Calculated properties

* Ba2IrZn2 (space group C2/m, no. 12): r²SCAN conventional cell volume (Z = 4) 592.4 Å³
* La2Tl2SSe3 (space group P3m1, no. 156): PET-OMAD-S (machine-learned potential) conventional cell volume 239.6 Å³, number of formula units Z 1
* beta-CuGaO2: r2SCAN+rVV10 conventional cell volume 185.4 Å³, number of atoms in the cell 16
* fcc Rn: rVV10 conventional cell volume 236.2 Å³, number of atoms in the cell 4
* WB2 (space group Pmmn, no. 59): r²SCAN conventional cell volume 57.12 Å³, number of atoms in the cell 6
* 1T-PtSe2: PBE+D3(BJ) conventional cell volume (Z = 1) 59.17 Å³, volume per atom 19.72 Å³
* CsSrH3 (space group Pm-3m, no. 221): r²SCAN conventional cell volume (Z = 1) 115.1 Å³
* Co4NbV3 (space group I4/mmm): HSEsol conventional cell volume 185.0 Å³, number of formula units Z 2
* Rb2PuZrSe4 (space group P2/m, no. 10): r2SCAN+rVV10 conventional cell volume (8 atoms) 234.0 Å³
* zinc-blende GaN: r²SCAN conventional cell volume 91.36 Å³, number of atoms in the cell 8, volume per atom 11.42 Å³
* IrCo2 (space group C2/m, no. 12): MACE-MPA-0 (machine-learned potential) conventional cell volume (12 atoms) 148.7 Å³
* TaNbW2S8 (space group Pmm2, no. 25): GFN1-xTB (tight binding) conventional cell volume 202.1 Å³, number of formula units Z 1
* GaSbO4 (space group P21/c, no. 14): GGA-PBEsol conventional cell volume 131.2 Å³, number of atoms in the cell 12, volume per atom 10.93 Å³
* CrGa (space group Pm-3m, no. 221): GGA-PBEsol conventional cell volume 27.45 Å³, number of atoms in the cell 2, volume per atom 13.72 Å³
* Pt2AgCu2In (space group P3m1): GGA-PBEsol conventional cell volume (Z = 1) 90.42 Å³
* TaTi3C2Al2 (space group Pmm2, no. 25): GGA-PBEsol conventional cell volume 115.5 Å³, number of atoms in the cell 8
* Cu (space group Fm-3m): WC conventional cell volume (4 atoms) 45.71 Å³
* SiGe2C5 (space group I-42m, no. 121): GGA-PBEsol conventional cell volume 155.8 Å³, number of atoms in the cell 16
* Rb5TlO4 (space group P-1, no. 2): r²SCAN conventional cell volume 447.4 Å³, number of atoms in the cell 20
* CaPbCdSnTe4 (space group Pmmm): r2SCAN+rVV10 conventional cell volume (Z = 1) 251.7 Å³
* La2ZnMoO6 (space group R-3): GGA-PBE conventional cell volume (hexagonal axes) 390.3 Å³, number of formula units Z 3
* V2B (space group I4/mcm): DFT-LDA conventional cell volume 120.7 Å³, number of formula units Z 4
* In2AlPAs2 (space group Cm, no. 8): GGA-PBEsol conventional cell volume (12 atoms) 303.1 Å³, volume per atom 25.26 Å³
* Ti47BeGe48 (space group Pm, no. 6): r²SCAN conventional cell volume 1532 Å³, number of atoms in the cell 96, volume per atom 15.96 Å³
* Ti2Fe2Ir2GaGe (space group P-4m2, no. 115): r²SCAN conventional cell volume 108.2 Å³, number of formula units Z 1
* Gd2AgZn (space group P4/mmm, no. 123): CHGNet 0.3.0 (machine-learned potential) conventional cell volume (Z = 1) 97.05 Å³
* MgZn2O3 (space group Cm, no. 8): PET-OMat-S (machine-learned potential) conventional cell volume (24 atoms) 296.3 Å³
* Zn2SeTe (space group R3m, no. 160): Stillinger-Weber (force field) conventional cell volume (hexagonal axes) 307.7 Å³, number of formula units Z 3
* Ca3GaAsO3 (space group P63/mmc, no. 194): GGA-PBEsol conventional cell volume (16 atoms) 317.4 Å³, volume per atom 19.84 Å³
* Fe9Ni2Ir5 (space group P4/mmm, no. 123): r²SCAN conventional cell volume (16 atoms) 206.2 Å³
* CdGa4As4Se (space group Cm, no. 8): GGA-PBEsol (remark: doubtful: it relaxed to a cell whose proportions differ from the given one's by over 8%) conventional cell volume (20 atoms) 473.0 Å³, volume per atom 23.65 Å³
* AlInO3 (space group C2/m, no. 12): r²SCAN conventional cell volume 236.3 Å³, number of atoms in the cell 20